DFT results

[r²SCAN] U2TiTaN6 (C2/m): cell volume (20 atoms) = 231.8 Å³, volume per atom = 11.59 Å³
[PBEsol] Nb2MoRu (#225): cell volume = 253.0 Å³, number of formula units Z = 4
[r²SCAN] ZnScO (#148): cell volume (hexagonal axes) = 3026 Å³, number of formula units Z = 72, volume per atom = 14.01 Å³
[rev-vdW-DF2] KAg2PCl6 (#146): cell volume (hexagonal axes) = 902.3 Å³, number of formula units Z = 3, volume per atom = 30.08 Å³
[PET-OMat-S (machine-learned potential)] ScGa2AlN4 (#156): cell volume (8 atoms) = 97.45 Å³
[LDA] C15 CaAl2 (#227): cell volume = 485.8 Å³, number of formula units Z = 8
[PET-OMat-S (machine-learned potential)] Cu6In3Al2GaO12 (#162): cell volume = 297.1 Å³, number of formula units Z = 1
[GFN1-xTB (tight binding)] Mo3SnS8 (#187) (remark: doubtful: it relaxed to a cell whose proportions differ from the given one's by over 8%): cell volume = 210.1 Å³, number of formula units Z = 1, volume per atom = 17.51 Å³
[r²SCAN] SrZnOS (Pnma): cell volume = 312.0 Å³, number of atoms in the cell = 16
[r²SCAN] CuGa2AsS2 (#119): cell volume (Z = 2) = 239.8 Å³
[PBEsol] hafnium(IV) carbide (#160): cell volume (hexagonal axes, Z = 21) = 649.7 Å³, volume per atom = 15.47 Å³
[r²SCAN] La2Si3 (#44): cell volume = 252.4 Å³, number of formula units Z = 2
[PBE+D3(BJ)] AlB3N4 (#44): cell volume (Z = 2) = 157.5 Å³
[LDA] Rb2MgCdAs2 (#115): cell volume = 161.2 Å³, number of atoms in the cell = 6
[PBE] InPS3 (#71) (remark: doubtful): cell volume = 523.7 Å³, number of atoms in the cell = 20, volume per atom = 26.19 Å³
[r²SCAN] WFeSi (#216): cell volume = 167.4 Å³, number of atoms in the cell = 12, volume per atom = 13.95 Å³